DFT results

PET-OMat-S (machine-learned potential) run on Co2 Cs1 P2 (I4/mmm), +1.6% uniaxial strain along [001], other dimensions held finished: lowest zone-center optical phonon frequency (negative if imaginary) = 60.08 cm^-1
Stillinger-Weber (force field) run on Cd1 Hg2 S3 Te1 Zn1 (Amm2), +4.5% shear strain between [010] and [001] finished: lowest zone-center optical phonon frequency (negative if imaginary) = 60.04 cm^-1
PBEsol run on cubic perovskite CsCaBr3, +0.5% uniaxial strain along [001] finished: lowest zone-center optical phonon frequency (negative if imaginary) = 28.68 cm^-1
PBEsol run on Hf1 Se3 Sr1 (P-1) (remark: doubtful: differences from other cells or methods may come from unequal k-meshes, smearings or other settings) finished: lowest zone-center optical phonon frequency (negative if imaginary) = -41.63 cm^-1
MACE-MPA-0 (machine-learned potential) run on Ca2 Cu1 Pd3 (R-3m) finished: lowest zone-center optical phonon frequency (negative if imaginary) = 72.49 cm^-1
MACE-MPA-0 (machine-learned potential) run on Cu1 Y4 Zn1 (P4/mmm) finished: lowest zone-center optical phonon frequency (negative if imaginary) = 57.90 cm^-1
LDA run on Ca1 Hf1 Na2 Te4 (P2/m), at 8 GPa finished: lowest zone-center optical phonon frequency (negative if imaginary) = 47.64 cm^-1
PET-OMat-S (machine-learned potential) run on InAl2PAs2 (I-4m2) finished: lowest zone-center optical phonon frequency (negative if imaginary) = 64.47 cm^-1, mean κ_lat (T = 300 K) = 17.46 W m⁻¹ K⁻¹, lattice thermal conductivity κ⊥ (normal to c) at 300 K = 20.41 W m⁻¹ K⁻¹, lattice thermal conductivity (κxx + κyy + κzz)/3 at 300 K with one isotope per element = 17.49 W m⁻¹ K⁻¹
MACE-MPA-0 (machine-learned potential) run on ScMg3AlO6 (R3m) finished: lowest zone-center optical phonon frequency (negative if imaginary) = 82.79 cm^-1
optB88-vdW run on Cl2 Pb2 Si1 Sr1 (Immm) finished: lowest zone-center optical phonon frequency (negative if imaginary) = 39.47 cm^-1
SevenNet-0 (machine-learned potential) run on Cd1 Mg1 O2 (I-42d) finished: lowest zone-center optical phonon frequency (negative if imaginary) = 100.4 cm^-1
PBEsol run on Se3 Sn4 Te1 (Pmmm) finished: lowest zone-center optical phonon frequency (negative if imaginary) = -28.81 cm^-1